Computed values

Crystal, Space group, Method, Distance to the convex hull [meV/atom], Cohesive energy E_c [eV atom⁻¹], Total density of states (TDOS) at E_F [per eV per atom], Band value of the electronic specific heat coefficient [mJ/(mol K²)], Volumetric mass density [g/cm^3], Formation energy per atom including spin-orbit coupling [eV atom⁻¹]
monoclinic Cs₃Pb₂CeS₆, C2/m, r2SCAN+rVV10, 45, 3.91, 0.54, 15.4, 5.18, -1.259